Q: What does DFT-r2SCAN give for a neutral missing Ti atom (v_Ti) in tetragonal YTi2Ga4 [I4/mmm] (Ti-rich)?
A: The unrelaxed formation energy is 2.23 eV and the change of net moment is 0.9 μB.

Q: What does DFT-r2SCAN give for cubic SrVO3 [Pm-3m]?
A: The mean spins with what they induce (V) is 1 μB.

Q: What does DFT-HSE06 give for a pair made of a N interstitial and P replacing N (N_i–P_N) in gallium mononitride?
A: The metastable transition level above valence band (+2/+1) is 1.29 eV and the metastable transition level below conduction band (+2/+1) is 1.91 eV.

Task: estimate the r2SCAN+U result for II-Ni4Nb2O9.
Answer: formation energy -2.07 eV per atom

Q: What does DFT-r2SCAN give for orthorhombic Nb3PdC [Cmcm]?
A: The formation energy is -0.40 eV per atom.

Task: estimate the DFT-r2SCAN result for tetragonal LaCoCuGe2 [I-4m2].
Answer: elastic constant (C11) 187 GPa, elastic constant (C12) 45.8 GPa, elastic constant (C13) 74.5 GPa, elastic constant (C33) 160 GPa, elastic constant (C44) 82.2 GPa and elastic constant (C66) 64.1 GPa

Task: estimate the DFT-r2SCAN result for the orthorhombic ordered Sr0.75Ca0.25CuO2(111) surface [Pmmm] (terminated by CuO over SrO, CuO and CaO, from the bulk band edges).
Answer: surface electron affinity 4.68 eV

Q: What does r2SCAN+rVV10 shifted to the HSE06 gap give for rhombohedral Y7CoI12 [R-3]?
A: The refractive index at long wavelengths is 2.69, the electronic permittivity is 7.21, the refractive index at 589 nm is 2.16, the birefringence at long wavelengths is 0.224, the birefringence at 589 nm is 0.445 and the onset of direct absorption at 1 per μm is 0.74 eV.

Task: estimate the DFT-r2SCAN result for monoclinic Ba2Zn [C2/m].
Answer: bulk over shear modulus 2.20, longitudinal sound speed 2.18 km/s, transverse sound speed 1.16 km/s, mean sound speed 1.30 km/s, Debye temperature 108 K and minimum lattice thermal conductivity 0.19 W/(m K)

Q: What does DFT-r2SCAN give for cubic Mn4Ni3As4 [P-43m]?
A: The volume is 15.3 Å³ per atom.

Q: What does DFT-r2SCAN give for trigonal ZnRhPuO6 [P-31c]?
A: The electron density of states mass is 15 m_e, the effective density of conduction states at 300 K is 1.4e+21 per cm³, the distance to the next conduction band of its spin is 0.05 eV, the hole mass is 2.9 m_e, the hole density of states mass is 5.1 m_e and the effective density of valence states at 300 K is 2.9e+20 per cm³.

Q: What does DFT-r2SCAN give for Ti3SiN [Cmcm]?
A: The density is 4.74 g/cm³, the energy above competing phases is -38 meV/atom, the cohesive energy is 5.99 eV/atom and the states at Fermi level is 0.46 per eV per atom.